Compound, Symmetry, System, Functional, Result
monoclinic C12H8N4NiO2, P2_1/c, -, r2SCAN+rVV10, C11 82.5 GPa; C12 26.2 GPa; C13 34.0 GPa; C22 46.8 GPa; C23 40.4 GPa; C33 53.7 GPa
tetragonal Nb2FePt, P4/mmm, -, DFT-r2SCAN, total magnetic moment per atom 0.36 μB/atom
Sn(IO3)4, P-1, interstitial O, r2SCAN+rVV10 with HSE06 band edges, zero-phonon line energy E_ZPL for capture of an electron by the defect with charge +1 2.47 eV; reorganisation energy λ for electron capture by a centre of charge +1 1.15 eV; luminescence peak if a centre of charge +1 captures an electron radiatively 1.33 eV; photoluminescence linewidth at room temperature for recombination of a conduction-band electron with the defect in charge state +1 0.70 eV
KAuO2(010) covered by AlAs(110), -, -, r2SCAN+rVV10 with HSE06 band edges, valence band offset E_v(AlAs) − E_v(KAuO2) -0.71 eV; conduction band offset E_c(AlAs) − E_c(KAuO2) -1.63 eV
trigonal Mo2IrAl9, P312, -, vdW-DF-C09, theoretical band-gap energy 0.00 eV
NaAgThBr6, P42nm, -, r2SCAN+rVV10, EFG tensor eigenvalue V_zz for Na 0.006 ×10²¹ V/m²; η_Q(Na) 0.22; unsigned quadrupole coupling constant (QCC) of Na 0.016 MHz; Na NQR frequency ν_NQR (highest line) 0.008 MHz; EFG tensor eigenvalue V_zz for Ag 0.62 ×10²¹ V/m²; η_Q(Ag) 0.22
tetragonal Co6PtPd, P4/mmm, uniaxially strained by +3.6% along [110], DFT-PBEsol, total magnetic moment per atom 1.40 μB/atom
hexagonal La3Mg3Pd2Au, P-62m, -, DFT-r2SCAN, R(450 nm) 47 %; R(550 nm) 60 %; R(633 nm) 65 %; R(650 nm) 66 %
cubic BaYB12, Fm-3m, -, DFT-r2SCAN, V/N 10.4 A^3/atom
tetragonal RuAu2O5, I4mm, -, RPA@r2SCAN, E_form -0.16 eV/atom
Y6Ni2In, Immm, -, DFT-r2SCAN, "resistivity × MFP, worst axis 46.8 ×10⁻¹⁶ Ω m²"
triclinic Na4Ge2Se5, P-1, -, r2SCAN+rVV10, B_0 27 GPa